| Crystal | Symmetry | Functional | Result | observed |
|---|---|---|---|---|
| ZrAg3Te4 | #6 | r2SCAN | rigidity modulus 10 GPa; modulus of elasticity 27 GPa | - |
| La2GeTe | #166 | r2SCAN+rVV10 | rigidity modulus 33.8 GPa; modulus of elasticity 84.7 GPa; Poisson's coefficient ν 0.25; calculated density 6.10 g/cm^3; inverse volume compressibility 57.0 GPa; universal elastic anisotropy index 1.3 | - |
| VIn2MgO6 | #1 | r2SCAN+U | rigidity modulus 75.4 GPa; modulus of elasticity 195 GPa; Poisson's coefficient ν 0.29; calculated density 5.92 g/cm^3; inverse volume compressibility 154 GPa; universal elastic anisotropy index 0.26 | - |
| InLa3 | #194 | r2SCAN | rigidity modulus 16.8 GPa; modulus of elasticity 43.9 GPa; Poisson's coefficient ν 0.30; calculated density 6.69 g/cm^3; inverse volume compressibility 37.4 GPa; universal elastic anisotropy index 0.14 | - |
| TaZnLiO4 | #74 | r2SCAN | rigidity modulus 57 GPa; modulus of elasticity 149 GPa | - |
| La2SiO4CN2 | #2 | r2SCAN | rigidity modulus 41.0 GPa; modulus of elasticity 107 GPa; Poisson's coefficient ν 0.31; calculated density 4.83 g/cm^3; inverse volume compressibility 80.3 GPa; universal elastic anisotropy index 2.1 | - |
| AuScSnS3 | Pnma | r2SCAN | rigidity modulus 28.1 GPa; modulus of elasticity 71.7 GPa; Poisson's coefficient ν 0.28; calculated density 5.66 g/cm^3; inverse volume compressibility 51.7 GPa; universal elastic anisotropy index 0.72 | - |
| Ta2TiP | #63 | r2SCAN | rigidity modulus 95.3 GPa; modulus of elasticity 246 GPa; Poisson's coefficient ν 0.29; calculated density 11.3 g/cm^3; inverse volume compressibility 196 GPa; universal elastic anisotropy index 0.27 | - |
| Hf4InGaN2 | P-6m2 | r2SCAN | rigidity modulus 105 GPa; modulus of elasticity 261 GPa; Poisson's coefficient ν 0.24; calculated density 12 g/cm^3; inverse volume compressibility 164 GPa; universal elastic anisotropy index 0.07 | - |
| AlAg6F12 | #148 | r2SCAN | rigidity modulus 13.4 GPa; modulus of elasticity 37.6 GPa; Poisson's coefficient ν 0.41; calculated density 5.69 g/cm^3; inverse volume compressibility 64.2 GPa; universal elastic anisotropy index 0.66 | - |
| Al2Cd5Te8 | #119 | r2SCAN+rVV10 | rigidity modulus 15 GPa; modulus of elasticity 40 GPa | - |
| Nd2RhCu | P21/m | r2SCAN | rigidity modulus 22 GPa; modulus of elasticity 59 GPa | - |
| RhCoZr2 | #31 | r2SCAN | rigidity modulus 43.7 GPa; modulus of elasticity 119 GPa; Poisson's coefficient ν 0.36; calculated density 8.27 g/cm^3; inverse volume compressibility 140 GPa; universal elastic anisotropy index 0.52 | - |
| Ca5GeSe6 | #12 | r2SCAN+rVV10 | rigidity modulus 36.8 GPa; modulus of elasticity 90.2 GPa; Poisson's coefficient ν 0.23; calculated density 4.09 g/cm^3; inverse volume compressibility 55.2 GPa; universal elastic anisotropy index 0.60 | - |
| t-FeLiO2 | #33 | r2SCAN+U | rigidity modulus 41 GPa; modulus of elasticity 106 GPa | - |
| Ca2Rb3H7 | #139 | r2SCAN | rigidity modulus 15.5 GPa; modulus of elasticity 37.3 GPa; Poisson's coefficient ν 0.21; calculated density 2.37 g/cm^3; inverse volume compressibility 21.1 GPa; universal elastic anisotropy index 0.13 | - |
| Ca5LaAg6 | Cmmm | r2SCAN | rigidity modulus 18.5 GPa; modulus of elasticity 48.5 GPa; Poisson's coefficient ν 0.31; calculated density 5.36 g/cm^3; inverse volume compressibility 42.8 GPa; universal elastic anisotropy index 0.14 | - |
| Au2MgF8 | #14 | r2SCAN | rigidity modulus 16.6 GPa; modulus of elasticity 40.4 GPa; Poisson's coefficient ν 0.22; calculated density 6.17 g/cm^3; inverse volume compressibility 22.1 GPa; universal elastic anisotropy index 1.7 | - |
| ordered Ba0.75Ca0.25S | #65 | r2SCAN+rVV10 | rigidity modulus 28.7 GPa; modulus of elasticity 72.0 GPa; Poisson's coefficient ν 0.26; calculated density 3.99 g/cm^3; inverse volume compressibility 49.4 GPa; universal elastic anisotropy index 0.77 | - |
| NiTbBC | #129 | r2SCAN | rigidity modulus 93.6 GPa; modulus of elasticity 237 GPa; Poisson's coefficient ν 0.27; calculated density 8.24 g/cm^3; inverse volume compressibility 170 GPa; universal elastic anisotropy index 0.23 | - |
| V2In4Fe8CaO24 | #5 | r2SCAN+U | rigidity modulus 41 GPa; modulus of elasticity 109 GPa | - |
| WMgTbLiN4 | #7 | r2SCAN | rigidity modulus 27 GPa; modulus of elasticity 73 GPa | - |
| minyulite (KAl2(PO4)2F·4H2O) | - | r2SCAN+rVV10 | rigidity modulus 37.9 GPa; modulus of elasticity 94.2 GPa; Poisson's coefficient ν 0.24; calculated density 2.53 g/cm^3; inverse volume compressibility 59.9 GPa; universal elastic anisotropy index 0.42 | density = 2.44 g/cm³ (orthorhombic) |
| VU3Sb5 | #193 | r2SCAN | rigidity modulus 42.4 GPa; modulus of elasticity 107 GPa; Poisson's coefficient ν 0.26; calculated density 9.93 g/cm^3; inverse volume compressibility 73.0 GPa; universal elastic anisotropy index 0.01 | - |